First-principles data

Calculations on PdFe2Cu2Ni2 [P-1, #2] with r²SCAN yield a cell volume of 83.65 Å³ and a number of formula units Z of 1.

With PET-OMat-S (machine-learned potential), we obtain for Ca3SiN [Pm-3m, #221] a unit cell volume (5 atoms) of 111.0 Å³.

With GGA-PBEsol, we obtain for Pd5Ag2Au2Sn3 [Imm2, #44] a volume of the unit cell (24 atoms) of 404.0 Å³.

Calculations on Sn6SiGeO16 [Immm, #71] with rigid-ion Morse (force field) yield a unit cell volume of 534.6 Å³ and a number of formula units Z of 2.

With r²SCAN, we obtain for Mg8SeSTe6 [Pm, #6] a cell volume of 499.1 Å³ and a number of atoms in the cell of 16.

Calculations on InAlGa2As2P2 [Pm, #6] with SCAN yield a unit cell volume of 181.5 Å³, a number of formula units Z of 1 and a volume per atom of 22.69 Å³.

With r²SCAN, we obtain for kotoite-type magnesium orthoborate a unit cell volume of 203.9 Å³, a number of formula units Z of 2 and a volume per atom of 9.270 Å³.

With GAM, we obtain for AcOH [R-3m, #166] a cell volume (hexagonal axes, 18 atoms) of 327.9 Å³.

With r2SCAN+rVV10, we obtain for Pt2ScInTe5 [P-1, #2] a unit cell volume (18 atoms) of 482.0 Å³.

Calculations on CdI2-type magnesium bromide [P-3m1, #164] with PBE+D3(BJ) yield a unit cell volume of 79.25 Å³ and a number of formula units Z of 1.

With r²SCAN, we obtain for TiWCo4Ru2Al4 [Pmm2, #25] a volume of the unit cell (12 atoms) of 152.6 Å³ and a volume per atom of 12.71 Å³.

With GGA-PBE, we obtain for Ga2Ge2O7 [C2/c, #15] a unit cell volume (Z = 4) of 554.1 Å³.

Calculations on Na2CO3 [C2/m] with SevenNet-l3i5+D3(BJ) (machine-learned potential) yield a cell volume V of 272.6 Å³, a number of formula units Z of 4 and a volume per atom of 11.36 Å³.

With r²SCAN, we obtain for LiMg2Cu3 [P6_3/mmc, #194] a unit cell volume (Z = 2) of 173.0 Å³ and a volume per atom of 14.42 Å³.

With GGA-PBEsol, we obtain for Li6CdIn5 [P3m1, #156] a unit cell volume of 226.9 Å³, a number of formula units Z of 1 and a volume per atom of 18.91 Å³.

Calculations on Ca2CrN3 [P-1] with r2SCAN+rVV10 yield a cell volume V (Z = 2) of 161.0 Å³.

With MACE-MPA-0 (machine-learned potential), we obtain for PdNiSn2 [P-3m1, #164] a cell volume of 76.91 Å³ and a number of atoms in the cell of 4.

Calculations on GaTaO4 (gallium tantalate) [I4_1md, #109] with r²SCAN yield a unit cell volume (Z = 4) of 260.4 Å³.

With rSCAN, we obtain for KRbGa2Te4 [I422, #97] a cell volume of 536.6 Å³, a number of formula units Z of 2 and a volume per atom of 33.54 Å³.

Calculations on Ge2SbGaSe5 [P3m1, #156] with vdW-DF-C09 yield a conventional cell volume of 212.2 Å³ and a number of atoms in the cell of 9.

With r2SCAN+rVV10, we obtain for Pr2CrN3 [Immm, #71] a unit cell volume of 176.3 Å³ and a number of atoms in the cell of 12.

With r²SCAN, we obtain for NbRh4Ga3 [Pmmm, #47] a cell volume V of 113.8 Å³ and a number of formula units Z of 1.

Calculations on ScGa3N4 [P-43m, #215] with HSE yield a conventional cell volume of 96.91 Å³ and a number of formula units Z of 1.

Calculations on LuNi [Pnma, #62] with r²SCAN yield a volume of the unit cell (8 atoms) of 147.4 Å³.